{"formula": "Al2In3N2As3", "sg": "R3m", "xc": "r2SCAN", "N(E) within ~0.2 eV of E_F [states/eV per atom]": 0.122}
{"formula": "Zn4S2SeTe", "sg": "P-4m2", "case": "O substituting for S, 1 in 8", "xc": "DD-r²SCANH", "theoretical widest band gap in the vicinity of the Fermi level [eV]": 1.807, "theoretical energy gap between occupied and unoccupied states [eV]": 1.807}
{"formula": "ZrNp3Rb3S8", "sg": "R-3m", "xc": "r²SCAN+rVV10", "number of 3p electrons per sulfur atom in filled states": 4.7, "occupied S 3p band center relative to the valence band maximum [eV]": -3.44}
{"formula": "Fr3SbH2", "sg": "P-1", "xc": "r²SCAN+rVV10", "EFG tensor eigenvalue V_zz for Sb [×10²¹ V/m²]": 41.9, "antimony electric field gradient (EFG) asymmetry parameter": 0.07, "magnitude of C_Q(Sb) [MHz]": 551, "highest zero-field quadrupole resonance frequency of the Sb nuclei [MHz]": 165}
{"formula": "Rb2LuScS4", "sg": "P-3m1", "xc": "r²SCAN+rVV10 shifted to the HSE06 gap", "n_⊥c (λ = 589 nm)": 2.33, "c-axis refractive index at 589 nm": 2.21}
{"formula": "Y3Sc3C2", "sg": "C2", "xc": "TM", "N(E) within ~0.2 eV of E_F [states/eV per atom]": 1.171}
{"formula": "Ra2CmMoO6", "sg": "I4/mmm", "xc": "HSE06", "theoretical E_gap [eV]": 1.01}
{"formula": "BeLi2Si", "sg": "F-43m", "xc": "PBEsol", "wavenumber of the lowest-lying optical phonon at the Brillouin zone centre (negative if imaginary) [cm-1]": 340.1, "birefringence Δn (n_e − n_o)": 0.000}